{"formula": "TiN(001) on Ti-ended Ti2SC(0001) (211 MAX structure)", "xc": "r2SCAN+rVV10", "work of separation W_sep [J/m²]": 3.00, "work of adhesion (capped at twice the metal surface energy) [J/m²]": 3.00, "vertical distance across the interface [Å]": 2.13}